{"compound": "Ni(O2)2F2", "space_group": "Pca21", "method": "r2SCAN+rVV10", "DOS effective mass md* of the conduction band [m0]": 18, "electron effective density of states (Nc) at room temperature [cm⁻³]": 1.8e+21, "splitting between the lowest CB and the next like-spin CB [eV]": 0.00, "effective hole mass [m0]": 44, "density of states effective mass of holes [m0]": 24, "VB effective density of states at room temperature [cm⁻³]": 2.9e+21}
{"compound": "Er5Ga3/GaP(100) stack", "method": "r2SCAN", "interface energy per unit area [J/m²]": -0.98}
{"compound": "Na2Mg3SnAs4", "space_group": "Cm", "method": "r2SCAN+rVV10", "V/N [Å³ per atom]": 23.9}
{"compound": "KAsF6", "space_group": "R-3m", "system": "germanium incorporated on the arsenic sublattice (GeAs)", "method": "r2SCAN with HSE06 band edges", "remark": "further charges may be stable", "(−/0) CTL above the VBM [eV]": 3.71, "(−/0) CTL below the CBM [eV]": 4.25}